[AMSET (on r2SCAN's bands)] InAl4Sb5 (I-4), light: sun, lifetime: 1, gap: HSE06, bands: semilocal: electron mobility in the cell = 488.1 cm2/V·s, hole mobility (μ_h) of the cell's absorber = 364.3 cm2/V·s
[AMSET (on r2SCAN's bands)] BaSiP2 (C2/c): electron mobility in the cell = 31.8 cm2/V·s, hole mobility (μ_h) of the cell's absorber = 2.0 cm2/V·s